Computed values

- triclinic Ba3Nb2O2(PO4)4 in P-1, C substituting for O, 2i site at (0.05, 0.19, 0.22): r2SCAN with HSE06 band edges (remark: further charges may be stable) zero-phonon line (ZPL) for electron capture at q = +4 2.69 eV, lattice relaxation energy for electron capture by the +4 charge state 1.05 eV, emission maximum assuming radiative electron capture by a center of charge +4 1.64 eV
- orthorhombic InAsS3 in Cmc21, As self-interstitial: r2SCAN+rVV10 with HSE06 band edges (remark: further charges may be stable) zero-phonon line (ZPL) for hole capture at q = -1 0.91 eV, Franck-Condon shift dFC for capture of a hole by a center of charge -1 0.61 eV
- ilmenite-type CaSnO3, vacancy on the O sublattice: r2SCAN with HSE06 band edges (remark: further charges may be stable) zero-phonon line (ZPL) for hole capture at q = +1 2.62 eV, Franck-Condon shift dFC for capture of a hole by a center of charge +1 1.27 eV, mean phonon energy ħω for hole capture at q = +1 43 meV, lower-bound Huang-Rhys factor for capture of a hole by the defect with charge +1 29.4, classical activation energy for non-radiative capture of a hole by the defect with charge +1 0.36 eV, photoluminescence peak energy for radiative recombination of a valence-band hole with the defect in charge state +1 1.35 eV
- beta-MgMoO4, Fe substituting for Mg, 4i site at (0.2, 0, 0.36): r2SCAN with HSE06 band edges zero-phonon line (ZPL) for hole capture at q = 0 2.93 eV, Franck-Condon shift dFC for capture of a hole by a center of charge 0 0.62 eV, mean phonon energy ħω for hole capture at q = 0 93 meV, lower-bound Huang-Rhys factor for capture of a hole by the defect with charge 0 6.7, photoluminescence peak energy for radiative recombination of a valence-band hole with the defect in charge state 0 2.31 eV
- orthorhombic ordered CdTe0.25Se0.75 in Pmm2, Cr substituting for Cd, 2h site at (0.5, 0.26, 0.54): r2SCAN+rVV10 with HSE06 band edges zero-phonon line (ZPL) for electron capture at q = +1 0.86 eV, lattice relaxation energy for electron capture by the +1 charge state 0.30 eV, mean energy of the phonons coupled to electron capture by a center of charge +1 20 meV, lower bound on the HR factor for electron capture at charge +1 14.9, classical activation energy for non-radiative electron capture by a centre of charge +1 0.27 eV, emission maximum assuming radiative electron capture by a center of charge +1 0.56 eV
- anti-Ruddlesden-Popper Ba4Sb2O in I4/mmm, vacancy on the O sublattice: r2SCAN+rVV10 with HSE06 band edges (remark: further charges may be stable; The perfect crystal gains by a distortion that a defect or a carrier set off in another calculation, so it is probably unstable at 0 K, and these numbers are for the undistorted form) zero-phonon line (ZPL) for electron capture at q = +2 0.95 eV, lattice relaxation energy for electron capture by the +2 charge state 0.34 eV, mean energy of the phonons coupled to electron capture by a center of charge +2 15 meV, lower bound on the HR factor for electron capture at charge +2 21.8, classical activation energy for non-radiative electron capture by a centre of charge +2 0.28 eV, emission maximum assuming radiative electron capture by a center of charge +2 0.62 eV
- orthorhombic La2NBr2F in Ibam, Mg substituting for La: r2SCAN with HSE06 band edges zero-phonon line (ZPL) for electron capture at q = 0 2.79 eV, lattice relaxation energy for electron capture by the 0 charge state 0.86 eV, mean energy of the phonons coupled to electron capture by a center of charge 0 48 meV, lower bound on the HR factor for electron capture at charge 0 17.9, classical activation energy for non-radiative electron capture by a centre of charge 0 1.09 eV, emission maximum assuming radiative electron capture by a center of charge 0 1.93 eV
- tetragonal Ti2FePtSb2 in I-42d, O substituting for Sb: r2SCAN with HSE06 band edges zero-phonon line (ZPL) for hole capture at q = -1 0.85 eV, Franck-Condon shift dFC for capture of a hole by a center of charge -1 0.11 eV, mean phonon energy ħω for hole capture at q = -1 27 meV, photoluminescence peak energy for radiative recombination of a valence-band hole with the defect in charge state -1 0.74 eV